{"formula": "trigonal MgS5Zn4", "sg": "P3m1", "xc": "r²SCAN with HSE06 band edges", "p-type pinning energy E_pin(p) − E_VBM [eV]": -0.14}